First-principles data

r²SCAN gives SrP₃ (C2/m) a volumetric mass density of 3.34 g/cc, an energy above the lowest-energy combination of other phases of -34 meV/atom and an energy of cohesion of 3.77 eV/atom.
r²SCAN predicts that SrZnSbH (P3m1) has a volumetric mass density of 5.36 g/cc and an energy of cohesion of 2.79 eV/atom.
r2SCAN+rVV10 gives AcTeSe (Immm) a volumetric mass density of 7.03 g/cc, an energy above the lowest-energy combination of other phases of 39 meV/atom, an energy of cohesion of 4.88 eV/atom and a density of states at the Fermi energy of 0.19 per eV per atom.
r²SCAN gives YBi(PO₄)₂ (I4̄m2) a volumetric mass density of 5.39 g/cc, an energy above the lowest-energy combination of other phases of 22 meV/atom and an energy of cohesion of 5.66 eV/atom.
r²SCAN predicts that Ni7O8 (Fm-3m) has a volumetric mass density of 6.36 g/cc and an energy of cohesion of 4.84 eV/atom.
PBE predicts that Ni₆As (P6₃/m) has a volumetric mass density of 9.01 g/cc, an energy above the lowest-energy combination of other phases of 50 meV/atom, an energy of cohesion of 4.57 eV/atom and a density of states at the Fermi energy of 1.54 per eV per atom.
r²SCAN gives sodium hydroxide (Pbcm) a volumetric mass density of 2.34 g/cc, an energy above the lowest-energy combination of other phases of -135 meV/atom and an energy of cohesion of 3.52 eV/atom. When NaOH (Cmcm) is measured, the density is 2.03 g/cm³ and the cohesive energy is 999.75 kJ/mol (enthalpy of atomisation at 298.15 K).
LDA predicts that SrYPd2 (P4/mmm) has a volumetric mass density of 7.40 g/cc and a density of states at the Fermi energy of 0.52 per eV per atom.
r2SCAN+rVV10 gives NaSrAs (Pnma) a volumetric mass density of 3.84 g/cc, an energy above the lowest-energy combination of other phases of 8 meV/atom and an energy of cohesion of 3.11 eV/atom.
PBE predicts that In₃GaSe₅S (P1) has a volumetric mass density of 5.595 g/cc, a mean nearest-neighbour distance of 2.615 angstrom, a cell length a of 6.827 angstrom, a lattice parameter b of 6.860 angstrom, a unit-cell parameter c of 7.267 angstrom and an average nearest-neighbor distance around S (CN = 4) of 2.666 angstrom.
r2SCAN+U gives Cr₂Os₃O₁₀ (P4₂/mnm) a volumetric mass density of 8.80 g/cc and a density of states at the Fermi energy of 0.20 per eV per atom.
PBEsol predicts that BaHg₂Sn₂ (I4/mmm) has a volumetric mass density of 8.88 g/cc and a density of states at the Fermi energy of 0.23 per eV per atom.